First-principles data

* Cu2HgSnSeS3 (space group Cm), La on Hg's site: hybrid DFT (HSE06) charge-state transition level (+/0) referenced to the VBM 0.62 eV, charge-state transition level (+/0) under the CBM 0.00 eV
* Tl2UZr2Se6 (space group C2/m, monoclinic): r²SCAN+rVV10 mean atoms-in-molecules (AIM) charge on Tl 0.61 e, mean atoms-in-molecules (AIM) charge on U 1.82 e, mean atoms-in-molecules (AIM) charge on Zr 1.90 e, mean atoms-in-molecules (AIM) charge on Se -1.14 e
* Sr2Ni2ZrS5 (space group C2/m, monoclinic): hybrid DFT (HSE06) calculated VBM–CBM gap 0.10 eV
* Fe7Pd9 (space group I4/mmm): DFT (r2SCAN) (remark: not the ground state) net magnetization 0.28 Bohr magnetons per atom
* Ta10AgAu (space group C2/m, monoclinic): hybrid DFT (HSE06) ΔHf 0.07 eV/atom
* ZnSiAsP (space group Cc), Nb on Si's site: hybrid DFT (HSE06) charge-state transition level (+/0) referenced to the VBM 0.46 eV, charge-state transition level (+/0) under the CBM 1.35 eV, charge-state transition level (0/−) referenced to the VBM 1.30 eV, charge-state transition level (0/−) under the CBM 0.51 eV
* Fe5Ge2 (space group Ibam), +2% biaxial strain in the (001) plane: SevenNet-0 (machine-learned potential) average volume per atom 12.8 Å³/atom
* Na2PtI6 (space group R-3, rhombohedral), uniaxial [11-20] strain of -1.5%: r²SCAN+D3(BJ) (remark: without LO-TO splitting) highest phonon wavenumber at q = 0 (without LO–TO splitting) 178 1/cm